Computed values

Sb2 Zn3 [P-3m1] / PBEsol / cell volume V 107.5 Å³ / number of formula units Z 1
In1 Pd1 Sc1 [Cmcm] / SevenNet-0 (machine-learned potential) / cell volume V (12 atoms) 233.6 Å³